{"compound": "Ga2Te2Se", "space_group": "Imm2", "method": "r2SCAN+rVV10 shifted to the HSE06 gap", "refractive index along the a axis at 589 nm": 3.42, "refractive index along the b axis at 589 nm": 3.34, "refractive index n in the crystallographic c direction at λ = 589 nm": 3.26}
{"compound": "chalcopyrite CuBS₂", "system": "p-type conduction", "method": "r2SCAN with spin–orbit coupling", "Seebeck coefficient α for a doping density of 1e+18/cm³ at 900 K [μV K⁻¹]": 789, "Seebeck coefficient α for a doping density of 1e+19/cm³ at 900 K [μV K⁻¹]": 591, "Seebeck coefficient α for a doping density of 1e+20/cm³ at 900 K [μV K⁻¹]": 395, "Seebeck coefficient α for a doping density of 1e+21/cm³ at 900 K [μV K⁻¹]": 211}
{"compound": "Ba2SiTe2Se2", "space_group": "P21/m", "system": "(10-1) surface, ending in Ba over Te", "method": "r2SCAN+rVV10", "isotropic surface stress f (tensile positive) [N/m]": 0.1}
{"compound": "RbCsMgBr₄", "space_group": "I4mm, tetragonal", "method": "GGA-PBEsol", "remark": "doubtful", "hole effective mass (harmonic mean over directions) [m_0]": 2.123}
{"compound": "wurtzite-stannite Cu₂MnGeS₄", "system": "Ge_Mn[0], 32 atoms/cell", "method": "PBEsol+DMFT", "largest paramagnetic-state d-shell local moment at long times [μB]": 4.758, "largest instantaneous d-shell magnetic moment [μB]": 4.784}
{"compound": "Np₃P₄", "space_group": "I4̄3d, cubic", "method": "r²SCAN", "phosphorus electric field gradient (Vzz) [×10²¹ V/m²]": -0.95, "quadrupole asymmetry parameter for phosphorus": 0.00}
{"compound": "RaTe3", "space_group": "P-421m", "method": "r2SCAN+rVV10", "ρ [g/cm³]": 6.86, "formation energy ΔEcp relative to the most competing phases [meV per atom]": -33, "atomization energy per atom [eV per atom]": 3.35}
{"compound": "LaGaAl", "space_group": "C2/m, monoclinic", "method": "r²SCAN", "Im ε_inter at ħω = 0.5 eV": 61, "Im ε_inter at ħω = 0.75 eV": 45, "Im ε_inter at ħω = 1 eV": 35, "Im ε_inter at ħω = 1.25 eV": 32, "Im ε_inter at ħω = 1.5 eV": 28, "Im ε_inter at ħω = 2 eV": 24}
{"compound": "B₆Sb", "space_group": "R3̄m, rhombohedral", "method": "r²SCAN", "mean Bader atomic volume of boron [Å3]": 8.4, "mean Bader atomic volume of antimony [Å3]": 22.0}
{"compound": "InGeTe3", "space_group": "P-31m", "method": "HSE", "theoretical Eg (1L) [eV]": 1.62}
{"compound": "gamma′-TiCo₃", "system": "-0.75% strain applied along the [111] axis", "method": "r²SCAN", "remark": "doubtful", "near-Fermi-level density of states (DOS, window half-width ≈ 0.2 eV) [states/eV per atom]": 0.832, "Fermi velocity averaged over the Fermi surface [10⁵ m/s]": 2.807, "degree of spin polarisation around EF [%]": -92.08, "largest on-site spin moment [μB]": 1.273, "strain energy Es [meV per atom]": 0.795, "uniaxial normal stress (compression negative) [GPa]": -2.582}
{"compound": "ordered Ti₀.₅Zr₀.₅Al₂", "space_group": "F4̄3m, cubic", "method": "GGA-PBEsol", "R(589 nm) [%]": 57.55, "index of refraction at 589 nm": 3.983, "Im(ñ) at 589 nm": 3.563, "index of refraction at 193 nm": 0.968, "Im(ñ) at 193 nm": 2.955}
{"compound": "Ba₂ScAlS₅", "space_group": "Cmc2₁, orthorhombic", "system": "T = 600 K", "method": "r2SCAN+rVV10", "frequency below which phonons contribute 50% of κL in 100 nm grains [1/cm]": 53, "frequency below which phonons contribute 90% of κL in 100 nm grains [1/cm]": 198}
{"compound": "In₂Al₂N₃Sb", "space_group": "Pm, monoclinic", "system": "(100) biaxial strain, ε∥ = +3%, ε⊥ = 0", "method": "r²SCAN", "wavenumber of the lowest-lying optical phonon at the Brillouin zone centre (negative if imaginary) [1/cm]": 64.99}
{"compound": "NaW₆CCl₁₈", "space_group": "P1, triclinic", "method": "r2SCAN+U+rVV10", "net magnetic moment μ [Bohr magnetons per atom]": 0.1}
{"compound": "Ca2TaNbN4", "space_group": "P2/m", "method": "r²SCAN", "tantalum electric field gradient (Vzz) [×10²¹ V/m²]": -4.36, "quadrupole asymmetry parameter for tantalum": 0.31, "magnitude of the Ta quadrupole coupling constant [MHz]": 334, "Ta NQR frequency ν_NQR (highest line) [MHz]": 71.0, "niobium electric field gradient (Vzz) [×10²¹ V/m²]": -2.68, "quadrupole asymmetry parameter for niobium": 0.10}